Computed values

[r2SCAN] Zr3Fe2H9 [P2/m, #10]: unit cell volume (Z = 1) = 114.2 Å³
[HSE06] Rh2Pt2Cu3 [C2/m, #12]: unit cell volume = 188.9 Å³, number of formula units Z = 2
[r2SCAN] HfTi2NbN4 [Pmm2]: unit cell volume = 82.91 Å³, number of formula units Z = 1
[PET-MAD-S 1.6 (machine-learned potential)] ferroelectric orthorhombic ZrO2: unit cell volume = 136.4 Å³, number of formula units Z = 4
[optB86b-vdW] rhombohedral Sb: unit cell volume (hexagonal axes, 6 atoms) = 186.1 Å³
[r2SCAN] BrF3 [Cmc21, #36]: unit cell volume (16 atoms) = 256.3 Å³
[MACE-MPA-0 (machine-learned potential)] ZrAl2Si [I-4m2, #119]: unit cell volume = 131.3 Å³, number of formula units Z = 2, volume per atom = 16.41 Å³
[PBE] NaLiTaNbO6 [R3, #146]: unit cell volume (hexagonal axes, 30 atoms) = 352.4 Å³
[vdW-DF2] Ba2OsBiO6 [R-3, #148] (remark: not the ground state): unit cell volume (hexagonal axes, Z = 3) = 506.7 Å³
[PBEsol] Bi2Te2Se [P21/m, #11]: unit cell volume (Z = 2) = 321.9 Å³, volume per atom = 32.19 Å³
[r2SCAN] KHgTaTe4 [I222]: unit cell volume (14 atoms) = 552.7 Å³
[PBEsol] K2AgLiTeSe [I212121, #24]: unit cell volume = 648.4 Å³, number of formula units Z = 4